{"formula": "monoclinic HfO2", "sg": "P2_1/c", "case": "(Lu(Hf)–Li(i)) defect complex", "xc": "DFT (r2SCAN)", "remark": "some electrons of Lu_Hf–Li_i(-1) may be the host's own; some electrons of Lu_Hf–Li_i(-2) may be the host's own", "(-2/-1) thermodynamic transition level above the valence band edge [eV]": 4.84}